Compound  Space group  Case  Method  Remark  Result
intermetallic HfCrIn₅  P4/mmm  -  r2SCAN meta-GGA  -  electrons per atom (filled shells, Hf 5d) 3.2; band centre from the Fermi level (filled shells, Hf 5d) -2.43 eV; electrons per atom (filled shells, Cr 3d) 5.1; band centre from the Fermi level (filled shells, Cr 3d) -2.10 eV; electrons per atom (filled shells, In 5s) 1.1; band centre from the Fermi level (filled shells, In 5s) -6.00 eV
vanadium iridium carbide (V₂IrC)  R3m  -  r2SCAN meta-GGA  -  mean Bader basin volume (V) 8.5 Å³; mean Bader basin volume (Ir) 18.7 Å³; mean Bader basin volume (C) 9.8 Å³
intermetallic Hf₄Ir₃Zn  I4/mmm  -  r2SCAN meta-GGA  -  mean Bader basin volume (Hf) 13.1 Å³; mean Bader basin volume (Ir) 25.1 Å³; mean Bader basin volume (Zn) 15.1 Å³
non-crystalline Al-Si-O (cation ratio Al:Si = 54:46)  -  -  r2SCAN+rVV10  a learned potential made the glass  mean Born charge (Al) 2.73 e; mean Born charge (O) -1.70 e; mean Born charge (Si) 3.18 e
molybdenum tin germanide (Mo₂Sn₃Ge)  Fmm2  on the lattice of Mo2Sn3Pb  DFT (PBEsol)  without LO-TO splitting  highest zone-center phonon 209 cm-1
chalcopyrite copper gallium telluride  -  +2% uniaxial strain along [100]  DFT (PBEsol)  -  volume 26.9 Å³/atom
Ga2Al2NP3  Cm  -  DFT (PBEsol)  -  bulk modulus 101 GPa
intermetallic YRhPtAu  Pmmm  -  r2SCAN meta-GGA  -  volume 17.4 Å³/atom
Sc₇Sb₂Te₂  Imm2  -  r2SCAN meta-GGA  -  states at the Fermi level per eV per atom of its element (Sc 3d) 0.92; states at the Fermi level per eV per atom of its element (Sb 5s) 0.011; states at the Fermi level per eV per atom of its element (Sb 5p) 0.051; states at the Fermi level per eV per atom of its element (Te 5s) 0.008; states at the Fermi level per eV per atom of its element (Te 5p) 0.055
strontium europium platinum germanide (SrEuPt₂Ge₆)  Amm2  -  r2SCAN meta-GGA  -  longitudinal speed of sound in a polycrystal 4.058 km/s; transverse speed of sound in a polycrystal 2.105 km/s; elastic Debye temperature 256.9 K
TiMo₂Si₂C₅  R3m  +2% biaxial strain in the (0001) plane, other dimensions held  DFT (PBEsol)  without LO-TO splitting  highest zone-center phonon 738 cm-1
tetragonal InGaSb₂(001) [zincblende (100)] covered by tetragonal Sr₂ZnN₂(001)  -  -  r2SCAN+rVV10  -  work of separation 1.10 J/m²; shortest distance across 1.86 Å; interface dipole -2.79 eV